DFT results

| Crystal | Space group | Functional | Remark | SHG coefficient d22 [pm/V] | SHG coefficient d11 [pm/V] |
|---|---|---|---|---|---|
| NdP₃O₉·3H₂O | No. 174 | r2SCAN | signs depend on the cell's orientation | -0.22 | -0.08 |